Computed values

Task: estimate the r2SCAN result for trigonal lanthanum magnesium platinum germanide (LaMgPt2Ge2) (#164) (remark: metallic, and in good metals electrons carry most of the heat).
Answer: Pugh's ratio B/G 2.65, speed of sound (longitudinal) 4.19 km/s, transverse wave speed cT 2.10 km/s, average elastic wave velocity vm 2.36 km/s, Debye temperature TD 261 K and κph,min 0.64 W/(m·K)

Q: What does HSE06 give for the point defect Fe_Bi in triclinic yttrium bismuth oxide (Y3BiO7) (#2) (1b site (0, 0, 0.5))?
A: The (+1/0) thermodynamic transition level above the valence band edge is 0.43 eV, the (+1/0) thermodynamic transition level below the conduction band edge is 2.62 eV, the (0/−1) thermodynamic transition level above the valence band edge is 0.75 eV, the (0/−1) thermodynamic transition level below the conduction band edge is 2.30 eV, the (−1/−3) thermodynamic transition level above the valence band edge is 2.19 eV and the (−1/−3) thermodynamic transition level below the conduction band edge is 0.86 eV.

Q: What does r2SCAN give for CaMnAsH (P4/nmm) (at 5 GPa)?
A: The magnetic moment per atom is 0.51 μB/atom.

Q: What does r²SCAN+SOC give for K2CrAs2 (Ibam)?
A: The MAE density is 0.022 MJ/m³, the magnetic anisotropy energy (MAE) is 0.020 meV per magnetic atom and the spin magnetization μ₀M is 0.16 T.

Q: What does r2SCAN give for orthorhombic barium zinc oxysulfide (BaZnOS) (#63)?
A: The enthalpy of formation is -2.05 eV atom⁻¹.

Experimentally, unstrained ZrC (Fm-3m) has a zone-centre TO phonon of 13 THz (zone-centre optical mode, TO and LO not distinguished).
Q: What does r2SCAN give for rock-salt zirconium carbide (#225) (+1% [111] uniaxial strain) (remark: without LO-TO splitting)?
A: The maximum zone-center phonon frequency (no LO-TO splitting) is 407 cm-1.

Q: What does r2SCAN give for V3B4 (Immm)?
A: The stiffness matrix element C44 is 239 GPa, the stiffness matrix element C55 is 246 GPa and the stiffness matrix element C66 is 279 GPa.

Q: What does r²SCAN+rVV10 give for monoclinic Cs-Ga-Bi compound Cs6GaBi3 (#11)?
A: The energy above hull (E_hull) is 0.0 meV/atom, the cohesive energy of the solid is 2.09 eV atom⁻¹, the ρ_calc is 5.46 g/cm^3 and the formation enthalpy with spin-orbit coupling is -0.557 eV atom⁻¹.

Task: estimate the r2SCAN result for LaCuAg (C2/m).
Answer: stiffness matrix element C46 5.0 GPa

Task: estimate the r²SCAN+rVV10 result for Al0.65Si0.19La0.16Ox glass (remark: a learned potential made the glass).
Answer: density d 3.72 g/cm^3

Task: estimate the r²SCAN+rVV10 result for monoclinic barium silver indium telluride (BaAgInTe3) (#11).
Answer: average QTAIM atomic volume of Ag 20.6 Å³, average QTAIM atomic volume of Ba 28.6 Å³, average QTAIM atomic volume of In 19.8 Å³ and average QTAIM atomic volume of Te 41.7 Å³

In the lab, CaSiO3 (Pm-3m) shows a density of 4.25 g/cm³ (perovskite) and a bulk modulus of 236 GPa (cubic perovskite, 300 K, isothermal, compression).
Task: estimate the r2SCAN result for cubic calcium metasilicate perovskite.
Answer: elastic shear modulus 171 GPa, E-modulus 416 GPa, Poisson ratio (ν) 0.22, ρ_calc 4.24 g/cm^3, bulk modulus under hydrostatic loading 244 GPa and A^U 0.66

Q: What does r²SCAN+rVV10 give for the hexagonal Ti2AlC(0001)/trigonal Te(10-10) interface?
A: The smallest cross-interface atomic separation is 2.59 Å and the interface dipole is 0.207 eV.

Task: estimate the r²SCAN+rVV10 result for the (100) surface plane of orthorhombic Yb-Co compound Yb3Co (#62) (3.6 Å thick).
Answer: magnetic moment per atom 0.35 μB/atom

Task: estimate the r²SCAN+rVV10 result for the orthorhombic TlAgTe(100)/orthorhombic PdF4(010) interface.
Answer: smallest cross-interface atomic separation 1.93 Å

Task: estimate the r2SCAN result for hexagonal Ca-La-Cu compound Ca2LaCu6 (#191).
Answer: density of electronic states at εF 0.59 per eV per atom